DFT results

crystal & space group & theory & remark & electron effective mass [m0] \\
\hline
GaAm3O6 & Cmc21 & DFT-r2SCAN & - & 25.00 \\
TlHSeO$_{3}$ & P-1 & DFT-r2SCAN & - & 0.70 \\
Co6OF11 & Amm2 & r²SCAN+U & - & 14.00 \\
CrGeF$_{6}$ & R-3 & HISS & - & 0.60 \\
lithium ditungstate (Li$_{2}$W$_{2}$O$_{7}$) & P-1 & DFT-r2SCAN & - & 8.60 \\
VNbRbCsN$_{4}$ & F-43m & DFT (LDA) & - & 0.29 \\
ThMgSe$_{3}$ & Cmcm & DFT-r2SCAN & - & 1.20 \\
Nd$_{2}$H$_{2}$I$_{3}$Br & P3m1 & r²SCAN+rVV10 & - & 1.10 \\
Sr2MnAsO6 & I4/m & r²SCAN+U & - & 0.82 \\
BiAgCaSe$_{3}$ & P2$_{1}$/m & r²SCAN+rVV10 & - & 0.31 \\
SrInI2Br & Cmcm & r²SCAN+rVV10 & - & 0.57 \\
CdK$_{2}$GeTe$_{4}$ & I-4 & DFT (LDA) & - & 1.91 \\
CdLiKO$_{2}$ & C2/m & DFT-PBEsol & - & 0.37 \\
spinel Cr$_{4}$InLiO$_{8}$ & - & r²SCAN+U & - & 1.10 \\
iron orthovanadate-II & - & r²SCAN+U & - & 3.10 \\
ZnMg$_{3}$Si$_{4}$As$_{8}$ & P1 & mTASK & doubtful & 0.24 \\